Calculated properties

compound, space group, method, remark, result
TiF4, I-4, r²SCAN, -, volume of the unit cell 765.5 Å³; number of atoms in the cell 50
Fe3Ni12Rh, P4/mmm, r²SCAN, -, volume of the unit cell 176.5 Å³; number of formula units Z 1
Cs2LiMnC6N6, Fm-3m, SevenNet-0 (machine-learned potential), -, volume of the unit cell 1251 Å³; number of formula units Z 4
GaAlP2, P21/m, r²SCAN+D4, -, volume of the unit cell 164.0 Å³; number of formula units Z 2
WRuCu2, I4/mmm, r²SCAN, -, volume of the unit cell 105.4 Å³; number of atoms in the cell 8
MgZnO2, P-4m2, r²SCAN-L, -, volume of the unit cell (4 atoms) 47.48 Å³; volume per atom 11.87 Å³
tetragonal YOF, -, B3LYP, -, volume of the unit cell 82.08 Å³; number of atoms in the cell 6
ZnScSe2, R-3m, HISS, -, volume of the unit cell (hexagonal axes) 248.8 Å³; number of formula units Z 3; volume per atom 20.74 Å³
AlTaO4, P-421m, GGA-PBEsol, -, volume of the unit cell (12 atoms) 127.2 Å³
CaFeF5, Immm, GGA-PBEsol, doubtful: it relaxed to a cell whose proportions differ from the given one's by over 8%, volume of the unit cell 206.6 Å³; number of atoms in the cell 14
AlTiN2, P4/mmm, r²SCAN, -, volume of the unit cell 36.04 Å³; number of formula units Z 1
Na3Ga3Te2O12, Ia-3d, r²SCAN, -, volume of the unit cell 1894 Å³; number of atoms in the cell 160; volume per atom 11.84 Å³
Sc2Fe3Ga, P63/mmc, r²SCAN+rVV10, -, volume of the unit cell 179.9 Å³; number of formula units Z 2
Ag2GeSTe2, Cmc21, LDA, -, volume of the unit cell (24 atoms) 641.0 Å³
Sr8Bi5I, I-4, r²SCAN+rVV10, -, volume of the unit cell 1040 Å³; number of formula units Z 2
CuSbCl4, P2/m, PBE+D3(BJ), -, volume of the unit cell (6 atoms) 148.2 Å³
CaAgAu3P2, Amm2, r²SCAN, -, volume of the unit cell (Z = 4) 531.9 Å³
Cs2TeCl4I2, I4/mmm, SevenNet-l3i5 (machine-learned potential), -, volume of the unit cell (Z = 2) 713.4 Å³; volume per atom 39.64 Å³
Ag4CaP2, R-3m, PET-OMat-S (machine-learned potential), -, "volume of the unit cell (hexagonal axes, 21 atoms) 400.2 Å³"
W3ZrS8, P-6m2, rev-vdW-DF2, -, volume of the unit cell (12 atoms) 226.5 Å³
ordered InCl0.5I0.5, Amm2, LDA, -, volume of the unit cell 243.2 Å³; number of atoms in the cell 8; volume per atom 30.41 Å³
TlH2PO3, Pna21, r²SCAN, -, volume of the unit cell (28 atoms) 404.3 Å³
Zr3AlB, Pm-3m, OFR2, -, volume of the unit cell 96.61 Å³; number of formula units Z 1
Ti2F3Br3, Amm2, HSE06+D3, -, volume of the unit cell 388.1 Å³; number of atoms in the cell 16
CsCl-type VMn, -, r²SCAN, -, volume of the unit cell (2 atoms) 23.55 Å³; volume per atom 11.77 Å³
Rb3ReF8, P63mc, r²SCAN, -, volume of the unit cell 413.3 Å³; number of atoms in the cell 24
ordered In0.5Al0.5S, P-1, r²SCAN-L, -, volume of the unit cell 197.8 Å³; number of atoms in the cell 8
La2Pt2NiPd7, C2/m, r²SCAN+rVV10, -, volume of the unit cell (24 atoms) 426.2 Å³; volume per atom 17.76 Å³
K2FeO2F4, C2/m, HSE, doubtful: two programs disagree under PBEsol, volume of the unit cell 261.0 Å³; number of formula units Z 2
LiCa3MgB3N6, R-3m, BLYP, -, "volume of the unit cell (hexagonal axes, Z = 3) 533.5 Å³"
LaPtIn, Pnma, r²SCAN, -, volume of the unit cell 287.3 Å³; number of atoms in the cell 12
SrTiO3, P4mm, GGA-PBE, -, volume of the unit cell 61.60 Å³; number of formula units Z 1; volume per atom 12.32 Å³